First-principles data

Task: estimate the r2SCAN + spin-orbit coupling result for electrons in Lu2Si2O7 (C2/m).
Answer: highest power factor over relaxation time (300 K) 2.9 ×10¹⁰ W/(m K² s), highest power factor over relaxation time (600 K) 7.9 ×10¹⁰ W/(m K² s) and highest power factor over relaxation time (900 K) 14 ×10¹⁰ W/(m K² s)

Task: estimate the r2SCAN + spin-orbit coupling result for negative charge carriers (e⁻) in GeAs2Se4 (R-3m, #166) (remark: The undoped crystal's own electrons and holes change the coefficient by 10 μV/K or more up to 10¹⁸ per cm³ at 600 K and up to 10¹⁹ at 900 K, and the second set's often at heavier doping and lower temperature too. Those values hang on the gap, and on giving electrons and holes the same relaxation time. r2SCAN usually makes a gap too narrow. HSE06 gives these bands a gap of 0.75 eV).
Answer: highest power factor over relaxation time (with a coefficient of at least 100 microvolt per K, 300 K) 11 ×10¹⁰ W/(m K² s)

Q: What does HSE06 + spin-orbit coupling give for valence-band holes in Nb2Co2GaBi (I-42d, #122)?
A: The highest power factor over relaxation time (300 K) is 22 ×10¹⁰ W/(m K² s), the highest power factor over relaxation time (600 K) is 45 ×10¹⁰ W/(m K² s) and the highest power factor over relaxation time (900 K) is 53 ×10¹⁰ W/(m K² s).

Task: estimate the r2SCAN + spin-orbit coupling result for valence-band holes in La(SeO3)F (P2_1/m, #11).
Answer: highest power factor over relaxation time (300 K) 10 ×10¹⁰ W/(m K² s), highest power factor over relaxation time (600 K) 23 ×10¹⁰ W/(m K² s) and highest power factor over relaxation time (900 K) 31 ×10¹⁰ W/(m K² s)

Q: What does r2SCAN + spin-orbit coupling give for negative charge carriers (e⁻) in strontium trisulfide (Aea2, #41)?
A: The highest power factor over relaxation time (300 K) is 12 ×10¹⁰ W/(m K² s), the highest power factor over relaxation time (600 K) is 27 ×10¹⁰ W/(m K² s) and the highest power factor over relaxation time (900 K) is 39 ×10¹⁰ W/(m K² s).

Task: estimate the r2SCAN + spin-orbit coupling result for negative charge carriers (e⁻) in Ca4PdO6 (R-3c, #167).
Answer: highest power factor over relaxation time (300 K) 17 ×10¹⁰ W/(m K² s), highest power factor over relaxation time (600 K) 32 ×10¹⁰ W/(m K² s) and highest power factor over relaxation time (900 K) 35 ×10¹⁰ W/(m K² s)

Task: estimate the HSE06 + spin-orbit coupling result for negative charge carriers (e⁻) in Ba3B6O11F2 (P2_1, #4).
Answer: highest power factor over relaxation time (300 K) 3.2 ×10¹⁰ W/(m K² s), highest power factor over relaxation time (600 K) 7.7 ×10¹⁰ W/(m K² s) and highest power factor over relaxation time (900 K) 11 ×10¹⁰ W/(m K² s)

Task: estimate the HSE06 + spin-orbit coupling result for negative charge carriers (e⁻) in Mg2TiGeN4 (Pmn2_1, #31).
Answer: highest power factor over relaxation time (300 K) 5.9 ×10¹⁰ W/(m K² s), highest power factor over relaxation time (600 K) 15 ×10¹⁰ W/(m K² s) and highest power factor over relaxation time (900 K) 27 ×10¹⁰ W/(m K² s)